Q: What does r2SCAN + spin-orbit coupling give for MnCo4 (I4/m)?
A: The Co orbital magnetic moment (spin quantization axis along c) is 0.073 Bohr magnetons and the Co orbital moment for magnetization along the a axis is 0.073 Bohr magnetons.

Q: What does DFT (PBEsol) give for Ru6Pt (C2/m)?
A: The ΔE$_{f}$ is 0.07 eV per atom.

Task: estimate the r2SCAN meta-GGA result for ordered Sr$_{0.5}$Ca$_{0.5}$CO$_{3}$ (Pmc2$_{1}$).
Answer: frequency-pressure slope of the highest phonon mode 4.8 cm-1/GPa, Grüneisen parameter γ$_{i}$ of the highest-wavenumber mode 0.24, minimum mode Grüneisen parameter γ$_{min}$ (ω ≥ 50 cm-1) -3.3 and bulk modulus (K) 76 GPa

Task: estimate the r2SCAN meta-GGA result for Ge$_{2}$Ni$_{9}$Si (P4/mmm).
Answer: magnetisation μ$_{0M}$ 0.028 T and electron spin polarisation at ε$_{F}$ -36 %

Q: What does r2SCAN+D3(BJ)-ATM give for HfZrInN (P-3m1)?
A: The DOS near E$_{F}$ (about ±0.2 eV) is 0.363 states/eV per atom.

Q: What does r2SCAN+rVV10 give for SrCaSn2Te4 (P2/m)?
A: The ratio of bulk to shear moduli (K/G) is 1.68, the longitudinal sound velocity v$_{L}$ is 3.73 km s⁻¹, the transverse acoustic velocity is 2.15 km s⁻¹, the Debye-averaged speed of sound is 2.39 km s⁻¹, the Debye temperature T$_{D}$ is 220 K and the κ$_{L}$,min is 0.43 W/mK.

Q: What does r2SCAN+U give for Cl$_{9}$Mn$_{2}$NiTl$_{3}$ (P$\bar{3}$m1)?
A: The cell volume per atom is 24.4 Å^3/atom.

When Cu2Se (fluorite, Fm-3m) is measured, the band gap is 1.2 eV (300 K, direct, uncertain).
Q: What does HSE06 hybrid DFT give for Cu2Se (P43212) (remark: doubtful: it relaxed to a cell whose proportions differ from the given one's by over 8%)?
A: The calculated minimum vertical band gap is 1.252 eV.

Q: What does r2SCAN+rVV10 give for Bi$_{2}$MgSr (P4/nmm)?
A: The plasma frequency is 4.27 eV, the root mean square (RMS) electron velocity on the Fermi surface is 8.97 ×10⁵ m/s, the interconnect figure of merit ρλ is 39.5 ×10⁻¹⁶ Ω m², the minimum unscreened plasma frequency is 0.34 eV, the ħω_p (max) is 5.22 eV and the resistivity–mean free path product along the best axis is 27.1 ×10⁻¹⁶ Ω m².

Task: estimate the PBEsol+D3(BJ) result for Ag$_{2}$Al$_{3}$Sr (P6/mmm).
Answer: DOS near E$_{F}$ (about ±0.4 eV) 0.296 states/eV per atom

In the lab, BeTe (F-43m) shows a cohesive energy of 661 kJ/mol (heats of formation). In the lab, BeTe (zincblende, F-43m) shows a density of 5.09 g/cm³ (calculated (X-ray) density).
Task: estimate the r2SCAN meta-GGA result for BeTe (beryllium telluride) (R3m).
Answer: ρ 5.01 g/cm3 and cohesive energy 3.49 eV per atom

Task: estimate the HISS result for N$_{8}$Ti$_{3}$Y$_{5}$ (R$\bar{3}$m).
Answer: calculated band-gap energy 0.00 eV

Task: estimate the GAM result for Ta$_{2}$W (P4/nmm).
Answer: calculated band-gap energy 0.00 eV

Task: estimate the r2SCAN meta-GGA result for chalcopyrite MgSiN2 (I-42d).
Answer: elastic stiffness constant C$_{11}$ 326 GPa, elastic stiffness constant C$_{12}$ 97.6 GPa, elastic stiffness constant C$_{13}$ 161 GPa, elastic stiffness constant C$_{33}$ 212 GPa, elastic stiffness constant C$_{44}$ 182 GPa and elastic stiffness constant C$_{66}$ 122 GPa

Task: estimate the PET-OMAD-S (machine-learned potential) result for Ga8B4AsPSb10 (Cm) (remark: without LO-TO splitting).
Answer: top zone-centre optical mode 561 cm⁻¹

Q: What does r2SCAN+U+rVV10 shifted to the HSE06 gap give for Cl$_{9}$Mn$_{2}$PdRb$_{3}$ (P$\bar{3}$m1)?
A: The static refractive index n(0) is 1.95, the clamped-ion dielectric permittivity ε(∞) is 3.81, the real refractive index (589 nm) is 2.14, the double refraction at long wavelengths is 0.019, the birefringence at 589 nm is 0.074 and the direct absorption edge (α = 1 μm⁻¹) is 2.39 eV.

Q: What does r2SCAN+U give for MgO$_{6}$Sc$_{2}$V (P1)?
A: The electron effective mass at 11° from the a axis is 7.9 m_0, the electron effective mass along a direction 18° from [01$\bar{1}$] is 11 m_0 and the conduction-band effective mass 19° off the ac-plane normal is 26 m_0.

Q: What does r2SCAN+rVV10 give for BaMgSb2 (I4/mmm)?
A: The ΔE$_{f}$ is -0.93 eV per atom.

Task: estimate the HSE06 hybrid DFT result for Sn on Ga's site next to Sn on Ga's site in InGaZnO4 (P2/m) (an ordered alloy).
Answer: spin magnetic moment in the +2 charge state 0 Bohr magnetons

Q: What does MACE-MPA-0+D3(BJ) (machine-learned potential) give for ordered InSe$_{0.5}$S$_{0.5}$ (Pmn2$_{1}$)?
A: The bulk modulus is 29 GPa.

Q: What does r2SCAN meta-GGA give for Mo$_{5}$Pt$_{3}$ (Cmmm)?
A: The real permittivity ε′ at 633 nm is -6.9 and the imaginary part of the relative permittivity at 633 nm is 34.

Task: estimate the HSE06 hybrid DFT result for the (100) surface plane of Ge$_{3}$NbSiTi (C2) (8.6 Å film).
Answer: vacuum work function 4.35 eV

Task: estimate the r2SCAN meta-GGA result for Hf$_{4}$Ir$_{3}$V (I4/mmm).
Answer: bulk modulus 190 GPa

Q: What does HSE06 + spin-orbit coupling give for ordered Hg$_{0.5}$Cd$_{0.5}$Te (Cm)?
A: The smallest principal value of intrinsic σ/τ at room temperature is 0.00015 ×10¹⁸ per Ω m s, the smallest principal value of intrinsic σ/τ at 600 K is 0.034 ×10¹⁸ per Ω m s and the smallest principal value of intrinsic σ/τ at 900 K is 0.25 ×10¹⁸ per Ω m s.